1. Ru5ZnAl7 (I4mm): PBEsol formation energy -0.6 eV/atom
2. tetragonal Mg5In8Sn (I-4): r2SCAN formation energy 0.0 eV/atom
3. hexagonal SrGaSi (P-6m2): r2SCAN formation energy -0.6 eV/atom
4. monoclinic chromous sulfide: vdW-DF3-opt2 formation energy -0.6 eV/atom [experiment: formation enthalpy -155.65 kJ/mol (monoclinic, 298 K)]
5. orthorhombic La2Pt2Ag (Cmmm): MACE-MPA-0 (machine-learned potential) formation energy -0.9 eV/atom
6. orthorhombic YAuRu2O6 (Aea2): r2SCAN formation energy -1.6 eV/atom
7. tetragonal Ti2Ir2Co2ZnGa (P-4m2): r2SCAN+rVV10 formation energy -0.6 eV/atom
8. monoclinic Sc6PSb5 (C2/m): PET-MAD-S 1.6 (machine-learned potential) formation energy -1.2 eV/atom
9. tetragonal Sc2RuGa8 (P4/mmm): r2SCAN formation energy -0.5 eV/atom
10. monoclinic CaFe2F10 (Pc): r2SCAN+U formation energy -2.6 eV/atom
11. Zr4FeCo (I422): MS0 (remark: doubtful: it includes the strain energy of another functional's geometry) formation energy -0.2 eV/atom
12. Sc3CrO6 (R-3): r2SCAN+U formation energy -3.6 eV/atom
13. rhombohedral GeSc2SeTe3 (R3m): rVV10 formation energy -0.9 eV/atom
14. rhombohedral Zr2CO (R3m): revTPSS formation energy -1.9 eV/atom
15. cubic LiMgHgSb (F-43m): HSE06 formation energy -0.4 eV/atom
16. KPbCeCl6 (P-31c): r2SCAN+U formation energy -2.1 eV/atom